DFT results

Within LDA, In3As2N (space group Cmc21) (remark: doubtful: it includes the strain energy of another functional's geometry) is found to have a mixing energy relative to InN and InAs in the P63mc structure of 58.30 meV per atom.
Within HISS, Ti2W (space group I4/mmm) (biaxial ε∥ = -3%, (001) plane) is found to have a theoretical bandgap of 0.00 eV.
Within r²SCAN+rVV10, C16H8Cl2CuN2O4 (space group P21) is found to have a total magnetic moment per atom of 0.03 μB per atom.
Within r²SCAN, C on B's site next to interstitial H in h-BN (space group P63/mmc) is found to have a (2+/0) CTL above the VBM of 0.80 eV.